Computed values

chrysoberyl-type BeCr$_2$O$_4$ was studied in PBE+U (remark: other calculations of this phase find no net moment), where its net magnetic moment equals 6.00 μB/formula unit.
Within r2SCAN+U, MnSn(PO$_4$)$_2$ (#11) is found to have a magnetic moment of 0.00 μB per formula unit.
Within r2SCAN, Rb$_2$Au$_{17}$ (#166) is found to have a net magnetic moment of 0.00 μB/formula unit.
Within r2SCAN+U, beta-Ni$_2$P$_2$O$_7$ is found to have a net moment of 0.00 μB/formula unit.
Within r2SCAN, BaLa2(Te3O8)(TeO3)2 (C2/c) is found to have a net moment of 0.00 μB/formula unit.
Li$_3$SrCrN$_3$ (#148) was studied in r2SCAN, where its magnetic moment equals 0.00 μB per formula unit.
Within r2SCAN, CsPuNbO$_6$ (#74) is found to have a magnetic moment of 0.00 μB/formula unit.
WNi2Pd5 (Pbam) was studied in r2SCAN, where its total magnetic moment per formula unit equals 0.00 μB.
Within HSE06, Pb4TiRuO8 (Cmmm) (remark: another spin order may be lower) is found to have a total magnetic moment of 2.00 μB/formula unit.
Within r2SCAN, Co$_8$Al (#139) is found to have a magnetic moment per formula unit of 13.73 μB.
Within r2SCAN, LiTeF$_5$ (#5) is found to have a magnetic moment of 0.00 μB per formula unit.
PdVF7 (P-1) was studied in r2SCAN+U, where its magnetic moment equals 0.00 μB/formula unit.
LaDyGe (#139) was studied in r2SCAN (remark: 4f moments left out), where its magnetic moment equals 0.8 μB/formula unit.
Within vdW-DF3-opt2, HoTe3 (Cmcm) (remark: 4f moments left out) is found to have a total magnetic moment of 0.00 μB per formula unit.
Within r2SCAN+rVV10, CsSm$_5$Te$_8$ (#12) (remark: 4f moments left out) is found to have a total magnetic moment per formula unit of 0.00 μB.
Within r2SCAN, RbReF$_6$ (#225) (remark: another spin order may be lower) is found to have a net moment per formula unit of 2.0 μB.